Calculations on CuAgHgSnS4 (I-4) with r²SCAN+D3(BJ)-ATM yield a ΔE$_{mix}$ vs. I$\bar{4}$2m Cu$_{2}$HgSnS$_{4}$ and I$\bar{4}$2m Ag$_{2}$HgSnS$_{4}$ of -2.293 meV per atom.
Calculations on the strontium calcium zinc fluoride SrCaZn$_{2}$F$_{8}$ (I$\bar{4}$, #82) with r2SCAN meta-GGA yield a convex hull distance ΔE$_{hull}$ of 20 meV per atom, a cohesive energy E$_{c}$ of 4.55 eV per atom and a D$_{calc}$ of 4.21 g/cm^3.
With a dielectric-dependent hybrid+SOC, we obtain for LaAlO3/La0.5Bi0.5AlO3 on Sr0.5Pb0.5GeO3(001) (remark: this method failed a lab check: barrier for electrons) a conduction band discontinuity ΔE$_{c}$ (positive if higher in the second layer) of -0.928 eV.
Calculations on Bi$_\text{Zn}$ (site 1 of 2) in beta-P$_{2}$Zn (P2$_{1}$/c, #14) (1 of 16 replaced) with r2SCAN meta-GGA yield an a of 8.853 Å, a lattice constant b of 7.325 Å, a lattice parameter c of 7.644 Å, an average nearest-neighbor distance at the 4-coordinate dopant site of 2.704 Å and a ΔV/V (per-atom volumes) of 2.646 %.
With r2SCAN meta-GGA, we obtain for the Sc-Zr-Al compound ScZr$_{12}$Al$_{3}$ (P4/mmm, #123) a d$_{NN}$(Zr–Zr) of 3.08 Å, a d$_{NN}$(Zr–Al) of 3.09 Å and a d$_{NN}$(Sc–Zr) of 3.13 Å.
Calculations on the Ti-Ir compound Ti$_{2}$Ir (I4/mmm, #139) with WC yield a D(E) averaged from about 0.2 eV below to about 0.2 eV above E$_{F}$ of 0.436 states/eV per atom and a mean Fermi speed of 4.406 10⁵ m/s.
With r2SCAN meta-GGA, we obtain for the Co-Ni-Pt compound Co$_{5}$NiPt$_{2}$ (Pbam, #55) a N(E$_{F}$) with SOC of 0.91 per eV per atom and a cohesive energy with SOC of 4.83 eV per atom.
Calculations on Bi$_{4}$Cs$_{4}$HgRb$_{4}$Zn (C2/m, #12) (pressure: 1.5 GPa) with r²SCAN+D3(BJ) (remark: doubtful) yield an orientationally averaged effective hole mass (harmonic average) of 1.063 m0.
Calculations on the (001) surface of ZnIn2SnP4 (I-42m) (ending in half a plane of ZnSn over 2 P, from the bulk band edges) with HSE06 hybrid DFT yield a surface electron affinity (EA) of 3.84 eV.
Calculations on SrCu4F12 (Im-3) with HSE06 hybrid DFT yield a calculated band gap of 0.00 eV.
Calculations on the Y-Ni-Ru compound Y$_{4}$NiRu$_{2}$ (R$\bar{3}$m, #166) with r2SCAN meta-GGA yield a CIELAB lightness of 76, a redness (a*) of 2, a CIE 1976 b* coordinate of 5 and a C* value in CIELAB color space of 6.
Calculations on the La-Pd-Bi compound LaPdBi$_{2}$ (I4/mmm, #139) with r²SCAN+rVV10 yield an interband contribution to ε$_{2}$ at 3 eV of 12 and an interband contribution to ε$_{2}$ at 5 eV of 7.8.
Calculations on the La-Al compound La$_{3}$Al (Pm$\bar{3}$m, #221) with r2SCAN meta-GGA yield a d$_{NN}$(La–Al) of 3.53 Å and a d$_{NN}$(La–La) of 3.53 Å.
With r2SCAN meta-GGA, we obtain for the Fe-Co-Al compound Fe$_{3}$Co$_{4}$Al (Im$\bar{3}$m, #229) a maximum atomic magnetic moment μ$_{max}$ of 3.05 μ_B, a net magnetization of 1.90 T, an absolute DOS spin polarization at E$_{F}$ of 62 % and an energy gain of the FM state over the most stable alternative spin configuration of 205 meV per magnetic atom.
Calculations on the Co-Rh-Ir compound CoRhIr$_{2}$ (I4/mmm, #139) with r2SCAN meta-GGA yield a product of resistivity and electron mean free path along the least favourable axis of 7.92 ×10⁻¹⁶ Ω m² and a spin polarization of the current of -20 %.
With r2SCAN meta-GGA, we obtain for RbOs2O6 (Fd-3m) a LSPR quality factor −ε′/ε″ (λ = 633 nm) of 0.86, an opaque-surface solar absorptance α$_{sol}$ of 54 %, a visible light transmittance of a 10 nm film of 74 % and a mean imaginary dielectric constant ε₂ due to interband transitions at wavelengths of 800 to 2500 nm of 22.
Calculations on RbKCdO2 (I4mm) with DFT (PBEsol) yield a heat of formation of -1.12 eV per atom.
With HSE06 hybrid DFT, we obtain for neutral V$_\text{Cs}$ (site 1 of 2) in As$_{2}$Cl$_{9}$Cs$_{3}$ (P$\bar{3}$m1, #164) (supercell size: 28 atoms, reference: pure elements) (remark: doubtful: it includes the strain energy of another functional's geometry) a defect formation energy of 4.99 eV.
With r²SCAN+SOC, we obtain for the Fe-Ga compound Fe$_{5}$Ga (Cmmm, #65) a magnetization due to electron spin of 2.10 T.
With r2SCAN meta-GGA, we obtain for the Y-Rh-Pd compound Y$_{3}$Rh$_{8}$Pd (R3m, #160) a n(Y 4d) per atom summed over filled states of 1.9, an occupied Y 4d band centre relative to E$_{F}$ of -2.48 eV, a n(Rh 4d) per atom summed over filled states of 8.3, an occupied Rh 4d band centre relative to E$_{F}$ of -2.46 eV, a n(Pd 4d) per atom summed over filled states of 9.3 and an occupied Pd 4d band centre relative to E$_{F}$ of -2.20 eV.
With r²SCAN+rVV10, we obtain for Zr(10$\bar{1}$0)/Ni$_{3}$Sn$_{4}$(100) a d$_{min}$ (film–substrate) of 2.49 Å.
Calculations on a sheet of SbAt3 (R-3) (1 layer) with rVV10 yield a calculated band gap of 1.61 eV.
Calculations on Ta$_\text{Ti}$ in titanium manganese germanide TiMn$_{2}$Ge (Fm$\bar{3}$m, #225) (1 of 8 replaced) with PBEsol+DMFT yield a max. long-lived d moment (PM state) of 1.401 μ_B and a maximum short-time (τ = 0) d-shell moment of 2.401 μ_B.
Calculations on AsNiO$_{2}$ (P1, #1) with r²SCAN+U yield a VB1–VB2 splitting in the spin channel of the VBM of 0.44 eV.